Computed values

According to DFT (r2SCAN), InZr<sub>2</sub>SiN<sub>5</sub> (P2<sub>1</sub>/m) has a conventional cell volume of 225.0 Å³ and a number of atoms in the cell of 18.

At the hybrid DFT (HSE06) level, CsTaAs<sub>2</sub> (I-42d) shows a conventional cell volume of 617.8 Å³ and a number of atoms in the cell of 16.

At the DFT (r2SCAN) level, NiPd4GaSn2 (I4/mcm) shows a conventional cell volume of 505.3 Å³ and a number of atoms in the cell of 32.

According to DFT (PBE), molybdenum has a conventional cell volume (2 atoms) of 31.63 Å³.